Cs2RbKF4 (P2/m), on the lattice of Cs2RbTlF4 by r²SCAN → theoretical lowest direct bandgap 6.237 eV
Bi2InNbO7 (Imma) by r²SCAN → bulk-to-shear modulus ratio 2.25, P-wave velocity VP 5.61 km/s, shear wave velocity 2.96 km/s, average acoustic velocity 3.31 km/s, Debye temp. 411 K, glass limit of κ_lat 1.1 W/(m K)
Pd5InGe (P4/mmm) by HSE06 → theoretical bandgap 0.00 eV
zirconium(IV) silicate (I41/amd), electron transport by HSE06+SOC → 900 K Seebeck coefficient when doped to 1e+18 carriers per cubic centimeter -858 μV K⁻¹, 900 K Seebeck coefficient when doped to 1e+19 carriers per cubic centimeter -660 μV K⁻¹, 900 K Seebeck coefficient when doped to 1e+20 carriers per cubic centimeter -461 μV K⁻¹, 900 K Seebeck coefficient when doped to 1e+21 carriers per cubic centimeter -262 μV K⁻¹
BeO2 (Pa-3) by r²SCAN → E_f -1.51 eV per atom
C4H18Ca2Cl4O8 (P21/c) by r²SCAN+rVV10 → monolayer thickness t (top to bottom atomic plane) 5.80 Å, interlayer spacing in the crystal 6.09 Å, minimum interatomic separation between neighbouring layers 2.02 Å
LuNi4Au (F-43m) by r²SCAN → CIELAB lightness L* 84, color coordinate a* -1, CIELAB b* (+ yellow, − blue) 6, chroma in the CIE L*a*b* colour space 6
La4MgIn3 (I4/mmm) by r²SCAN → La-5d N(EF) per eV per La atom 1.18, La-4f N(EF) per eV per La atom 0.099, In-5s N(EF) per eV per In atom 0.037, In-5p N(EF) per eV per In atom 0.38
Ag7Te (Fm-3m) by r²SCAN → ε2^inter(3 eV) 7.0, ε2^inter(5 eV) 3.6
Co3O2(BO3) (Pbam) by r²SCAN+U → magnetic moment 0.33 μB per atom
LaCo2P2 (P4/nmm) by r²SCAN → density of states at the Fermi energy 0.49 per eV per atom
HgCd3Te4 (I-42m), interstitial Te by HSE06 → (2+/1+) defect level above the top of the valence band 0.27 eV, (2+/1+) defect level below the bottom of the conduction band 0.88 eV, (1+/0) defect level above the top of the valence band 0.31 eV, (1+/0) defect level below the bottom of the conduction band 0.84 eV
K2NaBO3 (C2) by r²SCAN → atomic volume 15.4 Å³/atom
Mg3Pd2PtIn3 (P-62m) by r²SCAN → Pd 4d orbital occupancy per atom 9.5, Pd 4d-band center vs. EF (occupied states) -3.23 eV, Pt 5d orbital occupancy per atom 9.3, Pt 5d-band center vs. EF (occupied states) -3.49 eV, In 5s orbital occupancy per atom 1.3, In 5s-band center vs. EF (occupied states) -5.87 eV
YFeRu (Imma) by r²SCAN → reflectivity for light of wavelength 450 nm 57 %, reflectivity for light of wavelength 550 nm 59 %, reflectivity for light of wavelength 633 nm 60 %, reflectivity for light of wavelength 650 nm 61 %
C16H18N2O3S (P-1) by r²SCAN+rVV10 → energy separation ΔE to the next valence band 0.01 eV
I41/a CaWO4(001) on Fm-3m KF(100) by r²SCAN+rVV10 → work of separation W_sep 0.610 J/m², shortest interatomic distance across the interface 2.31 Å, interface dipole potential 2.08 eV
C10H8O2 (P-1) by HSE06 → theoretical bandgap 3.78 eV
spinel MgTi2O4, +1% biaxial strain in the (110) plane by r²SCAN → N(E) within ~0.4 eV of EF 0.601 states/eV per atom, ΔE vs. the undeformed cell 1.803 meV atom⁻¹, half-trace of the in-plane stress tensor (compression negative) 2.662 GPa
Ta2V4Au3C3 (C2/c) by r²SCAN → total DOS at the Fermi energy calculated with SOC 0.67 per eV per atom
BaHgSe2 (Pmc21), Mn_Hg defect, site 2b at 0.5 0.14 0.51 by r²SCAN+rVV10 with HSE06 band edges → number of unpaired electrons (q = +1) 4, number of unpaired electrons (q = 0) 5
SrCa2PbSe4 (P4/mmm) by r²SCAN → magnetic moment 0.00 μB per atom
YPdAuAg (I-4m2) by PBEsol → bulk modulus 123 GPa
Li2ReO3 (R-3c) by PBEsol (remark: not the ground state; doubtful) → highest spin magnetic moment among all atomic sites 0.561 μB